Simulation summary

[G0W0 with spin-orbit coupling] tetragonal AgZn2AlSe4 (I-42m): calculated bandgap = 2.4 eV